Calculated properties

1. BaTi2O3F4 (No. 12): r2SCANh total magnetic moment 0.00 μB/formula unit
2. MoSiO4 (P-1): DFT (r2SCAN) total magnetic moment 0.00 μB/formula unit